Calculated properties

* Cd8Te3Se5 (No. 8): bond-order (force field) conventional cell volume 954.1 Å³, number of atoms in the cell 32
* Y4Cu4O4SSe3 (No. 99): GGA-PBEsol conventional cell volume 248.7 Å³, number of atoms in the cell 16
* scheelite-type ScVO4 (No. 88): r²SCAN conventional cell volume (Z = 4) 249.8 Å³
* Pt3Br2Cl4 (Immm): rev-vdW-DF2 conventional cell volume 442.6 Å³, number of atoms in the cell 18, volume per atom 24.59 Å³
* CsCuS (Cmcm): r²SCAN+rVV10 conventional cell volume 391.4 Å³, number of atoms in the cell 12, volume per atom 32.62 Å³
* Mg4S2SeTe (R3m): LDA+U conventional cell volume (hexagonal axes) 604.2 Å³, number of formula units Z 3
* Au2Al2Se3S (No. 6): rVV10 conventional cell volume 202.9 Å³, number of formula units Z 1
* AgZnAl4 (P63/mmc): r²SCAN conventional cell volume (12 atoms) 191.3 Å³
* PaCl4 (No. 141): GGA-PBEsol conventional cell volume 514.3 Å³, number of formula units Z 4
* InGaAlAs3 (No. 8): PET-OMat-S+D3(BJ) (machine-learned potential) conventional cell volume 591.3 Å³, number of formula units Z 4
* Sr3Al2O6 (I4/mmm): SevenNet-0 (machine-learned potential) conventional cell volume (22 atoms) 291.9 Å³
* YGa2AlN4 (I-4): SevenNet-l3i5 (machine-learned potential) conventional cell volume (16 atoms) 208.4 Å³
* Ca2Bi2Te5 (P-3m1): rev-vdW-DF2 conventional cell volume 303.2 Å³, number of formula units Z 1
* Be2H2(NH2)Br (No. 5): r²SCAN+rVV10 conventional cell volume (16 atoms) 162.4 Å³, volume per atom 10.15 Å³
* AgIn2Sn (No. 160): SevenNet-l3i5 (machine-learned potential) conventional cell volume (hexagonal axes, Z = 6) 634.3 Å³
* RuCu2Al3 (No. 123): MS1 conventional cell volume (Z = 1) 78.42 Å³